Computed values

compound & space group & functional & result \\
\hline
B2 iron monosilicide & - & DFT (r2SCAN) & unit-cell volume 20.28 Å³; number of atoms in the cell 2 \\
RbBr$_{5}$ & P4/nbm, tetragonal & DFT (r2SCAN) & conventional cell volume 412.2 Å³; number of formula units Z 2 \\